DFT results

hexagonal tungsten disulphide (space group P63/mmc)
functional: PBEsol, with HSE06's band energies
weighted electron mobility, the mobility times the density-of-states mass to the power 3/2: 670 cm²/(V s)
weighted hole mobility, the mobility times the density-of-states mass to the power 3/2: 480 cm²/(V s)
hole mobility in the basal plane, where the crystal is tetragonal, trigonal or hexagonal: 1500 cm²/(V s)
electron mobility along c, where the crystal is tetragonal, trigonal or hexagonal: 390 cm²/(V s)
ambipolar mobility: 554 cm²/(V s)